Formula	Space group	System	Theory	Result
ordered Mg2Ge0.5Si0.5	No. 123	at 600 kelvin	r²SCAN	cubic anharmonic force as a percentage of the harmonic force at classical thermal displacements 27; 4ph percentage of the scattering rate of heat-carrying modes 13; percentage of lattice thermal conductivity from wave-like tunnelling 7
Ta2Pt3S2Se8	P-1	Nb substituting for Ta, 1 in 4	r2SCAN+D3(BJ)	D(E) averaged from about 0.4 eV below to about 0.4 eV above EF 0.275 states/eV per atom
CrIn2ScO6	No. 146	at 600 kelvin	r2SCAN+U	cubic anharmonic force as a percentage of the harmonic force at classical thermal displacements 21; 4ph percentage of the scattering rate of heat-carrying modes 7; percentage of lattice thermal conductivity from wave-like tunnelling 9
ZnCuIr2Sc4	No. 166	-	r²SCAN	colour parameter L* 67; CIELAB a* 5; b* value 1; C* (CIELAB color) 6
AlInO3	No. 194	-	r²SCAN	mh* (Fröhlich model) 2.0 m₀; me* (Fröhlich model) 0.30 m₀
LaScPd6	P4/mmm	-	r²SCAN	NN Pd–Pd separation 2.79 Å; shortest Sc–Pd bond length 2.79 Å; shortest La–Pd bond length 2.90 Å
CaB3N	No. 14	(100) face	r²SCAN	surface energy per unit area 1.8 J m-2
NdPdScTe3	P21/m	-	r2SCAN+rVV10	N(EF) with SOC 0.06 per eV per atom